Simulation summary

Formula  Symmetry  Case  Theory  Remark  Result  experiment
Ba5InMg4  P4/mmm  -  DFT (r2SCAN)  -  wavelength of the reflectance dip 700 nm; reflectance at the dip minimum 49 %  -
GeNbSb  P4/nmm  -  DFT (r2SCAN)  -  interband part of Im ε(ω) at a photon energy of 3 eV 28; interband part of Im ε(ω) at a photon energy of 5 eV 20  -
MnS2Sr  P21/c  -  DFT (r2SCAN)  -  conduction-band effective mass 1.00 mₑ  -
Pb2Ni(PO4)2  P21/c  -  r2SCAN+U  -  largest sphere-integrated spin magnetic moment 1.72 μB; energy by which the best altermagnetic configuration is favored over the best non-altermagnetic one -1.2 meV per magnetic atom  -
MoB2(10-14) on top of AlGaAs2(100) [zincblende (110)]  -  -  r2SCAN+rVV10  this method failed a lab check: work of separation  work per unit area to separate the interface into two free surfaces 1.58 J/m2  -
indium(III) phosphide  -  zinc substitutional on indium  r2SCAN+rVV10 with HSE06 band edges  -  transition level ε(0/1-) measured from the VBM 0.04 eV; transition level ε(0/1-) measured down from the CBM 1.37 eV  InP (F-43m): defect level above the valence band = 47.3 meV (for Zn, acceptor ionization energy, luminescence), defect level above the valence band = 43 meV (for Zn, shallow acceptor binding energy)
Co9Ge8Sn  P-6m2  -  DFT (r2SCAN)  -  total magnetic moment per atom 0.00 μ_B/atom  -
N2SrTi  P4/nmm  -  DFT (r2SCAN)  -  convex hull distance ΔE_hull 0.0 meV/atom; cohesive energy of the solid 5.62 eV per atom; crystallographic density D_x 4.68 g/cc  -
AgAlMg2S4  I-42m  at 300 K  DFT (r2SCAN)  -  frequency at which the normalised accumulated lattice thermal conductivity for 100 nm crystallites reaches 50% 94 cm⁻¹; frequency at which the normalised accumulated lattice thermal conductivity for 100 nm crystallites reaches 90% 229 cm⁻¹  -
BiBrO2Sn  I4mm  -  r2SCAN+rVV10  -  lowest optical-branch frequency at the BZ center (negative for an imaginary mode) 81.13 cm⁻¹; orientation-averaged phonon thermal conductivity at 300 K 5.077 W/(m K); phonon thermal conductivity perpendicular to the c-axis at 300 K 7.021 W/(m K); phonon thermal conductivity along the c-axis at 300 K 1.189 W/(m K); lattice thermal conductivity (κ_xx + κ_yy + κ_zz)/3 at 300 K with one isotope per element 5.101 W/(m K)  -
GeHfS8Si2  Cmm2  -  DFT (LDA)  doubtful: it includes the strain energy of another functional's geometry  E_form -0.71 eV per atom  -
LiNaNb2Se4  P-3m1  -  PBEsol+DMFT  -  maximum PM-phase persistent d-shell moment 0.077 μB; maximum equal-time d-shell moment 1.686 μB  -
Na5GaGe2  P21/m  electrons  HSE06 + SOC  -  maximum PF/τ at 300 K with a Seebeck coefficient of at least 100 μV/K in magnitude 1.5 ×10¹⁰ W/(m K² s); maximum PF/τ at 600 K with a Seebeck coefficient of at least 100 μV/K in magnitude 6.5 ×10¹⁰ W/(m K² s)  -
GeOs2V  Fm-3m  -  r2SCAN+rVV10  -  V/N 13.6 Å³ per atom  -
In3VO7  Cmcm  -  DFT (r2SCAN)  -  Pugh's ratio B/G 2.45; longitudinal sound velocity 6.38 km/s; transverse elastic wave velocity v_t 3.28 km/s; average speed of sound 3.67 km/s; Debye temperature 478 K; κ_min 1.4 W/(m K)  -
Ag2Cu5  I4/mmm  -  DFT (r2SCAN)  -  V/N 13.1 Å³ per atom  -